DFT results

1. Ca1 Ga6 Zn6 (Immm): DFT-r2SCAN mean atomic volume 16.8 Å3/atom
2. Ag1 Cl12 Nb2 (P1̄): DFT (LDA) mean atomic volume 22.4 Å3/atom
3. Cs3Mg2CdCl9 (P-3m1): r²SCAN+rVV10 mean atomic volume 26.5 Å3/atom
4. CuAlTeS (I212121): DFT-r2SCAN mean atomic volume 22.6 Å3/atom
5. Ga2 In4 Se3 Te3 (Cm): r²SCAN+rVV10 mean atomic volume 30.8 Å3/atom
6. Mg3 Pd12 Sn1 (P4/mmm): DFT-r2SCAN mean atomic volume 15.4 Å3/atom
7. Ag2 Co2 Cu3 (R3m): PET-OMat-S (machine-learned potential) mean atomic volume 13.4 Å3/atom
8. Ca1 Mn2 O6 Sr1 (Pmc2₁): r²SCAN+U mean atomic volume 10.7 Å3/atom
9. Ag1 Ba1 Gd1 S3 (Cmcm): r²SCAN+rVV10 mean atomic volume 24.3 Å3/atom
10. Rh4 Ti2 Zn3 (P3̄m1): DFT-r2SCAN mean atomic volume 13.9 Å3/atom
11. ordered GaP₀.₆As₀.₄ (Cm), at 3 GPa: GFN1-xTB (tight binding) mean atomic volume 22.0 Å3/atom
12. Mo1 S8 Ti1 V2 (Pmm2): r²SCAN+D3(BJ) mean atomic volume 17.8 Å3/atom
13. Al1 O2 P1 S2 (P1): DFT-r2SCAN mean atomic volume 19.3 Å3/atom
14. Ag3AuO4 (P-1): DFT-r2SCAN mean atomic volume 14.9 Å3/atom
15. Li2 O4 Sn1 Yb1 (Imm2): DFT-r2SCAN mean atomic volume 11.5 Å3/atom
16. Ba2 Cu3 Er1 O6 (P4/mmm): DFT-r2SCAN mean atomic volume 14.6 Å3/atom